Computed values

## NiSbO4 (I41md, #109)
HISS results
total magnetization: 1.00 μB per formula unit

## CeMnFeGe2 (I-4m2)
DFT (PBEsol) results
remark: doubtful; another spin order may be lower
total magnetic moment: 2.95 μB/formula unit

## CrAlGe (F222, #22)
r2SCAN meta-GGA results
total magnetic moment per formula unit: 0.53 μB

## Pd5Se4 (P42/m, #84)
r2SCAN meta-GGA results
magnetic moment: 0.00 μB per formula unit

## Pb6B10O21 (P-1, #2)
r2SCAN meta-GGA results
total spin moment per formula unit: 0.00 μB

## YCu3Ti4O12 (Im-3, #204)
r2SCAN meta-GGA results
remark: the magnetic order is undecided
total magnetic moment per formula unit: 2.0 μB

## KCaNi4As4 (P4/mmm, #123)
r2SCAN+rVV10 results
magnetic moment per formula unit: 0.00 μB

## thortveitite-type Mn2P2O7
r2SCAN meta-GGA results
total magnetic moment: 0.00 μB/formula unit

## Li4FeNbW2O12 (P1)
r2SCAN+U results
magnetic moment per formula unit: 0.00 μB

## CrWHfN3 (P3m1, #156)
DFT (PBEsol) results
remark: not the ground state
magnetic moment: 0.00 μB per formula unit

## SrLa (Pm-3m)
r2SCAN meta-GGA results
magnetic moment: 0.00 μB per formula unit

## CuAlSn2 (P-1, #2)
r2SCAN meta-GGA results
total magnetic moment: 0.00 μB/formula unit

## P4ON6 (Pnnm, #58)
HSE06 hybrid DFT results
total spin moment: 0.00 μB/formula unit

## Cu2FeO4 (Imma, #74)
r2SCAN+U results
total magnetic moment: 0.00 μB per formula unit

## chalcopyrite BeGeAs2
r2SCANh results
total spin moment: 0.00 μB/formula unit

## HgSe2 (P3121)
r2SCAN meta-GGA results
magnetic moment per formula unit: 0.00 μB

## Na2PdS2 (Immm, #71)
r2SCAN+rVV10 results
net moment: 0.00 μB/formula unit

## KGaTi2O6 (C2/c, #15)
r2SCAN+rVV10 results
total spin moment per formula unit: 0.00 μB

## Cs8K8Pb15PdCl48 (P1)
r2SCAN+rVV10 results
remark: the magnetic order is undecided
magnetic moment per formula unit: 2.00 μB

## Th2PbN (P4/nmm, #129)
r2SCAN meta-GGA results
total magnetization: 0.00 μB per formula unit

## TiHf2NbO8 (P2, #3)
SCAN results
remark: another spin order may be lower
total spin moment per formula unit: 0.99 μB

## NbSiO4 (C2, #5)
r2SCAN+rVV10 results
net moment: 0.00 μB/formula unit

## Th3N4 (R-3m)
r2SCAN meta-GGA results
total magnetic moment: 0.00 μB per formula unit

## Cu2SiTe3 (Imm2, #44)
r2SCAN+rVV10 results
net magnetic moment: 0.00 μB per formula unit